Computed values

UOS (P4/nmm)
functional: PBE
D_calc: 9.79 g/cm³
ΔE vs. competing phases: -38 meV atom⁻¹
cohesive energy: 6.52 eV atom⁻¹
total density of states (TDOS) at E_F: 2.58 per eV per atom
experiment: density = 9.644 g/cm³ (tetragonal)

Y4Se5 (I4/m)
functional: r²SCAN
plasma energy (minimum over polarisation directions): 3.41 eV
solar absorption efficiency of a flat surface: 60 %
luminous transmittance in daylight (200 nm film): 22 %

MoPoTe2 (Pmm2)
functional: r²SCAN+rVV10
atomic volume: 29.4 Å³ per atom

Gd2CI (R-3m)
functional: r²SCAN
D_calc: 7.92 g/cm³
ΔE vs. competing phases: 15 meV atom⁻¹
cohesive energy: 5.12 eV atom⁻¹
total density of states (TDOS) at E_F: 0.24 per eV per atom

NbCoSn half-Heusler
functional: r²SCAN
net spin moment: 0.00 μ_B/atom

AgGa (Pmma)
functional: r²SCAN
calculated E_g: 0.00 eV

LiAuO2 (Pmna)
functional: PBE
D_calc: 7.94 g/cm³
ΔE vs. competing phases: -73 meV atom⁻¹
cohesive energy: 3.64 eV atom⁻¹

NaBiSn2Te4 (R-3m)
functional: r²SCAN+rVV10
wavenumber of the softest optical phonon: 41 cm^-1
highest Γ-point phonon frequency including LO–TO splitting: 175 cm^-1